* KNi2Sb2P2 in Immm, No. 71: PBEsol conventional cell volume (Z = 2) 308.9 Å³, volume per atom 22.07 Å³
* ordered Mg0.75Zn0.25Se in P-43m, No. 215: PET-OMAD-S (machine-learned potential) conventional cell volume (8 atoms) 201.5 Å³
* CoWAs2 in P6_3/mmc, No. 194: r2SCAN volume of the conventional unit cell 118.6 Å³, number of atoms in the cell 8
* ScAlO3 in P21/m: rigid-ion Morse (force field) volume of the conventional unit cell (10 atoms) 116.2 Å³
* BaTiSi2O7 in P4bm, No. 100: r2SCAN unit-cell volume (Z = 4) 615.6 Å³
* GeSc2Te4 in I-4, No. 82: PET-MAD-S 1.6 (machine-learned potential) cell volume V (14 atoms) 525.9 Å³
* SiSe2 in P2_1/c, No. 14: HSE06+D3 conventional cell volume 611.0 Å³, number of atoms in the cell 24
* MgGa2Al3 in C2/m, No. 12: r2SCAN unit cell volume 417.1 Å³, number of atoms in the cell 24
* Ba3Mg3SbAs2H3 in R3, No. 146: r2SCAN conventional cell volume (hexagonal axes, 36 atoms) 852.3 Å³, volume per atom 23.68 Å³
* NbFeSi in Pnma: PBE conventional cell volume (Z = 4) 162.4 Å³
* Ba10Gd4YCu15O35 in Pmmm, No. 47: r2SCAN volume of the unit cell 866.5 Å³, number of formula units Z 1
* ZrC in P63/mmc: PBE unit cell volume (Z = 2) 52.12 Å³
* Fe2Si in P-3m1, No. 164: LDA volume of the unit cell 61.02 Å³, number of formula units Z 2, volume per atom 10.17 Å³
* Ba8Te3SeH8 in C2/m, No. 12: PET-OMat-S (machine-learned potential) conventional cell volume 1073 Å³, number of atoms in the cell 40
* ScAl(BO3)2 in R-3: r2SCAN+rVV10 unit-cell volume (hexagonal axes, Z = 3) 265.5 Å³, volume per atom 8.850 Å³
* CdCl2 in Pnnm: r2SCAN+rVV10 volume of the conventional unit cell (6 atoms) 146.0 Å³
* Ti3NbC2N2 in Cmmm, No. 65: r2SCAN-L cell volume V 162.4 Å³, number of formula units Z 2
* La2MnZn4Pb in Cmcm, No. 63: PBE unit-cell volume 719.4 Å³, number of atoms in the cell 32, volume per atom 22.48 Å³
* NaRbS in P4_2/mmc, No. 131: HSE06 cell volume 195.2 Å³, number of formula units Z 2, volume per atom 32.53 Å³
* TaMoRu4B4 in P1, No. 1: PBE volume of the unit cell 112.3 Å³, number of formula units Z 1, volume per atom 11.23 Å³
* Na2MgSnBr6 in R3: PBEsol unit cell volume (hexagonal axes) 880.4 Å³, number of atoms in the cell 30, volume per atom 29.35 Å³
* K4Zn4BiP3 in Cm, No. 8: r2SCAN+rVV10 unit cell volume (Z = 2) 626.9 Å³, volume per atom 26.12 Å³
* Sc8AsP3Sb4 in I4/mmm: PET-OMat-S (machine-learned potential) volume of the conventional unit cell 720.9 Å³, number of formula units Z 2
* Bi2TaNbO8 in P2, No. 3: PBEsol cell volume 157.4 Å³, number of formula units Z 1